Simulation summary

Crystal, Symmetry, Case, Functional, Theoretical E_g [eV]
hexagonal Tl₂TiGe₃O₉, "P6₃/m, #176", -, HSE06, 4.01
Zn6STe5, P3m1, -3% biaxial strain in the (10-10) plane, GW (G0W0@PBEsol), 1.25
triclinic KTlCu₂Br₃Cl, "P1, #1", -, PBEsol, 2.39
Rb2NaAs, P63/mmc, "(11-20) surface, 10.8 Å film", HSE06, 0.51
orthorhombic CsAuSe, "Cmcm, #63", -, PBEsol, 1.60
SnSi5C6, P3m1, -, GLLB-SC, 1.71
tetragonal InO, "I4/mmm, #139", -, HSE06, 1.72
monoclinic K₂Si₂O₅, "Cc, #9", -, HSEsol, 6.15